Calculated properties

Within r2SCAN+U, CuMn(PO4)2 (space group P21/m) (at 600 K) is found to have a phonon frequency at 50% of cumulative κ_lat (grain size 100 nm) of 87 1/cm and a phonon frequency at 90% of cumulative κ_lat (grain size 100 nm) of 362 1/cm.